| Crystal | Theory | Result |
|---|---|---|
| β-Al<sub>0.75</sub>Ga<sub>1.25</sub>O<sub>3</sub>/β-Al<sub>0.5</sub>Ga<sub>1.5</sub>O<sub>3</sub> heterojunction, strained to β-Al<sub>0.5</sub>Ga<sub>1.5</sub>O<sub>3</sub> (010) | a dielectric-dependent hybrid + spin-orbit coupling | electron barrier from the first layer into the second -0.292 eV; theoretical first layer's gap 5.912 eV; theoretical second layer's gap 5.583 eV |
| InP/In<sub>0.6875</sub>Al<sub>0.3125</sub>As<sub>0.1875</sub>P<sub>0.8125</sub> heterojunction, strained to InP (001) | HSE06 + spin-orbit coupling | electron barrier from the first layer into the second 0.327 eV; hole barrier from the first layer into the second -0.014 eV; theoretical first layer's gap 1.384 eV; theoretical second layer's gap 1.697 eV |